{"compound": "orthorhombic Cd3MnO4", "space_group": "Pmn2_1, no. 31", "method": "r2SCAN+U, harmonic", "vibrational entropy at 298 K (r2SCAN+U) [J/(mol K)]": 223.2, "minimum phonon frequency over cell-doubling q-points calculated with r2SCAN+U (negative values indicate imaginary modes) [1/cm]": 34, "upper limit over lower limit of the lowest-frequency gap in the r2SCAN+U phonon spectrum (set to 1 without a gap)": 1.06, "highest Γ-point phonon frequency without LO-TO splitting (r2SCAN+U) [1/cm]": 475, "r2SCAN+U most negative phonon frequency (0 if no imaginary modes) [1/cm]": 0, "lowest ω_opt(Γ) (r2SCAN+U, < 0 if imaginary) [1/cm]": 48}
{"compound": "cubic CrIr3", "space_group": "Pm-3m, no. 221", "method": "PBEsol+DMFT", "electronic specific-heat coefficient γ [mJ/(mol K²)]": 17.536}
{"compound": "orthorhombic MgIrIn", "space_group": "Fddd, no. 70", "method": "DFT-r2SCAN", "energy above the convex hull [meV/atom]": 57, "atomization energy per atom [eV/atom]": 4.10, "electronic DOS g(E_F) [per eV per atom]": 0.37, "bare Sommerfeld coefficient [mJ/(mol K²)]": 2.64, "ρ [g cm⁻³]": 9.45, "SOC-corrected formation energy [eV/atom]": -0.346}
{"compound": "orthorhombic Dy2VO5", "space_group": "Pnma, no. 62", "method": "a learned potential, harmonic, at constant volume, without any electrons' part, on a structure that the potential relaxed and DFT didn't", "harmonic heat capacity at 298 K by a learned potential [J/(mol K)]": 154.4}
{"compound": "MgAgZn2", "space_group": "Pmmn", "method": "DFT-r2SCAN", "energy above the convex hull [meV/atom]": 41, "atomization energy per atom [eV/atom]": 1.98, "electronic DOS g(E_F) [per eV per atom]": 0.23, "bare Sommerfeld coefficient [mJ/(mol K²)]": 2.16, "ρ [g cm⁻³]": 6.82}
{"compound": "CoSO4", "space_group": "Pnma", "expt.": "density 3.71 g/cm³ (H0_9 type); CoSO4 (α, Cmcm): heat capacity 103.22 J/(mol K) (298.15 K, low-temperature calorimetry)", "method": "r2SCAN+U", "density at 300 K [g cm⁻³]": 3.69, "static bulk modulus [GPa]": 81, "bulk modulus K at T = 0 K [GPa]": 78, "bulk modulus K at T = 300 K [GPa]": 76, "constant-pressure heat capacity at 300 K [J/(mol K)]": 99.0, "gravimetric heat capacity (T = 300 K) [J/(g K)]": 0.638}
{"compound": "SrScSn", "space_group": "P4/nmm", "method": "DFT-r2SCAN", "energy above the convex hull [meV/atom]": 0.0, "atomization energy per atom [eV/atom]": 3.74, "electronic DOS g(E_F) [per eV per atom]": 0.15, "bare Sommerfeld coefficient [mJ/(mol K²)]": 1.05, "ρ [g cm⁻³]": 4.42, "SOC-corrected formation energy [eV/atom]": -0.713}
{"compound": "orthorhombic La2Zn3Ga5", "space_group": "Ibam, no. 72", "method": "DFT-r2SCAN", "energy above the convex hull [meV/atom]": 0.0, "atomization energy per atom [eV/atom]": 3.24, "electronic DOS g(E_F) [per eV per atom]": 0.24, "bare Sommerfeld coefficient [mJ/(mol K²)]": 5.7, "ρ [g cm⁻³]": 6.96}